Sr2Ni3Si2 in Pmma was studied in r²SCAN, where its real part ε_1 of the complex permittivity for 633 nm light equals -4.1 and its imaginary part of the dielectric function at 633 nm equals 13.

NiCu₂ in #12 (cell parameters taken from PtCu₂) was studied in optB88-vdW (remark: doubtful: the average over energy may be far from the value at the Fermi level itself, and can even change the other way), where its electronic density of states near the Fermi level (within about 0.2 eV) equals 0.916 states/eV per atom.

The Cᵢ defect in C in #227 was studied in HSE, where its no-phonon line energy for hole trapping by the defect in charge state -1 equals 3.53 eV and its ⟨ħω⟩ (h⁺ capture, initial q = -1) equals 111 meV.

SiTe in #36 (ε_biax = -1% in the (010) plane) was studied in HLE17, where its calculated minimum direct energy gap equals 0.738 eV.

Within r²SCAN, Ti₆NbIr₅ in #65 is found to have a real part ε_1 of the complex permittivity for 633 nm light of -2.6 and an imaginary part of the dielectric function at 633 nm of 39.

Within r²SCAN, Mg₇Ga₂Al₂ in #12 is found to have a Ga 4s partial density of states at the Fermi level per eV per Ga atom of 0.11, a Ga 4p partial density of states at the Fermi level per eV per Ga atom of 0.34 and an Al 3p partial density of states at the Fermi level per eV per Al atom of 0.46.

Within r²SCAN+rVV10 with HSE06 band edges, the cubic NiAl(111)/orthorhombic Sr₂GeSe₄(100) interface (remark: this method failed a lab check: a barrier's change between two metals on one substrate) is found to have an electron barrier height of 0.343 eV and a hole barrier height of 2.29 eV.

Within r²SCAN, PtB in I4/mmm is found to have a stiffness matrix element C11 of 326 GPa, a stiffness matrix element C12 of 265 GPa, a stiffness matrix element C13 of 121 GPa, a stiffness matrix element C33 of 239 GPa, a stiffness matrix element C44 of 60.5 GPa and a stiffness matrix element C66 of 210 GPa.

C20H12N2O2 in P-1 was studied in r²SCAN+rVV10, where its shear modulus equals 6.6 GPa, its tensile modulus equals 17.1 GPa, its Poisson's coefficient ν equals 0.31, its density equals 1.57 g/cm3, its modulus of hydrostatic compression equals 12.8 GPa and its universal elastic anisotropy (A_U) equals 9.9.

Within r²SCAN, La₅AuAl₁₉ in #107 is found to have an interband part of Im ε(ω) at a photon energy of 0.5 eV of 83, an interband part of Im ε(ω) at a photon energy of 0.75 eV of 56, an interband part of Im ε(ω) at a photon energy of 1 eV of 49, an interband part of Im ε(ω) at a photon energy of 1.25 eV of 37, an interband part of Im ε(ω) at a photon energy of 1.5 eV of 29 and an interband part of Im ε(ω) at a photon energy of 2 eV of 26.

BiFe₂Si₂O₉ in #1 was studied in r²SCAN+U+rVV10, where its band gap pressure coefficient equals -2.3 meV/GPa, its calculated band-gap deformation potential dE_g/d ln V equals 0.13 eV, its calculated dE_g^dir/d ln V equals 0.09 eV, its d ln M/d ln V equals 0.08 and its modulus of hydrostatic compression equals 55.8 GPa.

YCoAl₅ in #123 was studied in PET-OMat-S (machine-learned potential), where its incompressibility equals 91 GPa.